[DFT-r2SCAN] PtRh4ScP (P4/mmm, no. 123): conventional cell volume (7 atoms) = 102.8 Å³
[SevenNet-0 (machine-learned potential)] AlInPd (F-43m, no. 216): conventional cell volume = 240.0 Å³, number of formula units Z = 4